Task: estimate the RPA@r2SCAN result for TaPb2ScO6 [I4/m] (at 6 GPa).
Answer: ΔH relative to Fm-3m -21.32 meV atom⁻¹